r2SCAN+rVV10 gives Ba2GaBiSb (space group Pmmn) a barium 5d density of states at the Fermi energy per eV per barium atom of 0.40, a gallium 4s density of states at the Fermi energy per eV per gallium atom of 0.072, a gallium 4p density of states at the Fermi energy per eV per gallium atom of 0.80, a bismuth 6s density of states at the Fermi energy per eV per bismuth atom of 0.027, a bismuth 6p density of states at the Fermi energy per eV per bismuth atom of 0.22 and an antimony 5s density of states at the Fermi energy per eV per antimony atom of 0.002.
r2SCAN gives tetragonal Rh<sub>5</sub>SnGe (space group #123) a rhodium 4d density of states at the Fermi energy per eV per rhodium atom of 0.91, a tin 5s density of states at the Fermi energy per eV per tin atom of 0.13, a tin 5p density of states at the Fermi energy per eV per tin atom of 0.15, a germanium 4s density of states at the Fermi energy per eV per germanium atom of 0.017 and a germanium 4p density of states at the Fermi energy per eV per germanium atom of 0.28.
r2SCAN predicts that tetragonal Mg<sub>2</sub>NiCu<sub>4</sub>Zn (space group #123) has a nickel 3d density of states at the Fermi energy per eV per nickel atom of 0.71, a copper 3d density of states at the Fermi energy per eV per copper atom of 0.086 and a zinc 3d density of states at the Fermi energy per eV per zinc atom of 0.005.
r2SCAN predicts that tetragonal Ti<sub>3</sub>TcRh<sub>2</sub> (space group #123) has a titanium 3d density of states at the Fermi energy per eV per titanium atom of 0.64, a technetium 4d density of states at the Fermi energy per eV per technetium atom of 0.13 and a rhodium 4d density of states at the Fermi energy per eV per rhodium atom of 0.54.
r2SCAN predicts that monoclinic MgPd<sub>3</sub>Al<sub>6</sub> (space group #11) has a palladium 4d density of states at the Fermi energy per eV per palladium atom of 0.12 and an aluminum 3p density of states at the Fermi energy per eV per aluminum atom of 0.28.
r2SCAN predicts that orthorhombic Sc<sub>3</sub>NiSn<sub>2</sub> (space group #62) has a scandium 3d density of states at the Fermi energy per eV per scandium atom of 0.57, a nickel 3d density of states at the Fermi energy per eV per nickel atom of 0.27, a tin 5s density of states at the Fermi energy per eV per tin atom of 0.005 and a tin 5p density of states at the Fermi energy per eV per tin atom of 0.094.
r2SCAN predicts that rhombohedral LaScPd<sub>2</sub> (space group #166) has a lanthanum 5d density of states at the Fermi energy per eV per lanthanum atom of 1.07, a lanthanum 4f density of states at the Fermi energy per eV per lanthanum atom of 0.095, a scandium 3d density of states at the Fermi energy per eV per scandium atom of 1.01 and a palladium 4d density of states at the Fermi energy per eV per palladium atom of 0.11.
r2SCAN predicts that tetragonal Zr<sub>2</sub>AuAl (space group #139) has a zirconium 4d density of states at the Fermi energy per eV per zirconium atom of 1.37, a gold 5d density of states at the Fermi energy per eV per gold atom of 0.17 and an aluminum 3p density of states at the Fermi energy per eV per aluminum atom of 0.32.
r2SCAN+U predicts that Sr2FeSnO6 (space group Fm-3m, cubic) has a strontium 4d density of states at the Fermi energy per eV per strontium atom of 0.002, an iron 3d density of states at the Fermi energy per eV per iron atom of 0.30, a tin 5s density of states at the Fermi energy per eV per tin atom of 0.003, a tin 5p density of states at the Fermi energy per eV per tin atom of 0.029 and an oxygen 2p density of states at the Fermi energy per eV per oxygen atom of 0.18.
r2SCAN gives orthorhombic HoPtAl (space group #62) a holmium 5d density of states at the Fermi energy per eV per holmium atom of 0.52, a platinum 5d density of states at the Fermi energy per eV per platinum atom of 0.15 and an aluminum 3p density of states at the Fermi energy per eV per aluminum atom of 0.40.
r2SCAN gives Y2IrPdC (space group P4/mmm) an yttrium 4d density of states at the Fermi energy per eV per yttrium atom of 0.41, an iridium 5d density of states at the Fermi energy per eV per iridium atom of 0.34, a palladium 4d density of states at the Fermi energy per eV per palladium atom of 0.19 and a carbon 2p density of states at the Fermi energy per eV per carbon atom of 0.17.
r2SCAN gives tetragonal Ta<sub>4</sub>FeSi (space group #124) a tantalum 5d density of states at the Fermi energy per eV per tantalum atom of 0.77, an iron 3d density of states at the Fermi energy per eV per iron atom of 0.61 and a silicon 3p density of states at the Fermi energy per eV per silicon atom of 0.050.
r2SCAN gives monoclinic Ti<sub>3</sub>V<sub>3</sub>Ge<sub>5</sub> (space group #12) a titanium 3d density of states at the Fermi energy per eV per titanium atom of 0.65, a vanadium 3d density of states at the Fermi energy per eV per vanadium atom of 0.76, a germanium 4s density of states at the Fermi energy per eV per germanium atom of 0.006 and a germanium 4p density of states at the Fermi energy per eV per germanium atom of 0.049.
r2SCAN+rVV10 gives In7Bi5 (space group Cm) an indium 5s density of states at the Fermi energy per eV per indium atom of 0.12, an indium 5p density of states at the Fermi energy per eV per indium atom of 0.27, a bismuth 6s density of states at the Fermi energy per eV per bismuth atom of 0.038 and a bismuth 6p density of states at the Fermi energy per eV per bismuth atom of 0.44.
r2SCAN predicts that Zr2Ir6B (space group Fm-3m) has a zirconium 4d density of states at the Fermi energy per eV per zirconium atom of 0.088, an iridium 5d density of states at the Fermi energy per eV per iridium atom of 0.46 and a boron 2p density of states at the Fermi energy per eV per boron atom of 0.066.
r2SCAN gives monoclinic YHf<sub>2</sub>Zr<sub>3</sub>N<sub>6</sub> (space group #12) an yttrium 4d density of states at the Fermi energy per eV per yttrium atom of 0.29, a hafnium 5d density of states at the Fermi energy per eV per hafnium atom of 0.36, a zirconium 4d density of states at the Fermi energy per eV per zirconium atom of 0.61 and a nitrogen 2p density of states at the Fermi energy per eV per nitrogen atom of 0.099.
r2SCAN+rVV10 predicts that orthorhombic Ca<sub>5</sub>Bi<sub>2</sub>As<sub>2</sub> (space group #64) has a calcium 3d density of states at the Fermi energy per eV per calcium atom of 0.15, a bismuth 6s density of states at the Fermi energy per eV per bismuth atom of 0.010, a bismuth 6p density of states at the Fermi energy per eV per bismuth atom of 1.00, an arsenic 4s density of states at the Fermi energy per eV per arsenic atom of 0.006 and an arsenic 4p density of states at the Fermi energy per eV per arsenic atom of 0.25.
r2SCAN gives monoclinic Y<sub>4</sub>Cu<sub>5</sub>Zn<sub>3</sub> (space group #6) an yttrium 4d density of states at the Fermi energy per eV per yttrium atom of 1.05, a copper 3d density of states at the Fermi energy per eV per copper atom of 0.080 and a zinc 3d density of states at the Fermi energy per eV per zinc atom of 0.010.
r2SCAN gives tetragonal ScZr<sub>2</sub>Rh (space group #139) a scandium 3d density of states at the Fermi energy per eV per scandium atom of 0.82, a zirconium 4d density of states at the Fermi energy per eV per zirconium atom of 1.29 and a rhodium 4d density of states at the Fermi energy per eV per rhodium atom of 0.62.
r2SCAN+rVV10 predicts that tetragonal BaAu<sub>2</sub>P (space group #119) has a barium 5d density of states at the Fermi energy per eV per barium atom of 0.51, a gold 5d density of states at the Fermi energy per eV per gold atom of 0.088 and a phosphorus 3p density of states at the Fermi energy per eV per phosphorus atom of 0.40.
r2SCAN predicts that orthorhombic Pd<sub>6</sub>PtCu<sub>5</sub> (space group #65) has a palladium 4d density of states at the Fermi energy per eV per palladium atom of 0.80, a platinum 5d density of states at the Fermi energy per eV per platinum atom of 1.33 and a copper 3d density of states at the Fermi energy per eV per copper atom of 0.26.
r2SCAN predicts that orthorhombic CaCe<sub>2</sub>RhPt<sub>2</sub>Pb<sub>3</sub> (space group #38) has a lead 6p density of states at the Fermi energy per eV per lead atom of 0.36.
r2SCAN gives tetragonal TiNbSn<sub>4</sub> (space group #140) a titanium 3d density of states at the Fermi energy per eV per titanium atom of 1.07, a niobium 4d density of states at the Fermi energy per eV per niobium atom of 1.04, a tin 5s density of states at the Fermi energy per eV per tin atom of 0.039 and a tin 5p density of states at the Fermi energy per eV per tin atom of 0.37.
r2SCAN predicts that monoclinic Zr<sub>4</sub>Cu<sub>2</sub>In<sub>5</sub> (space group #10) has a zirconium 4d density of states at the Fermi energy per eV per zirconium atom of 1.25, a copper 3d density of states at the Fermi energy per eV per copper atom of 0.23, an indium 5s density of states at the Fermi energy per eV per indium atom of 0.029 and an indium 5p density of states at the Fermi energy per eV per indium atom of 0.28.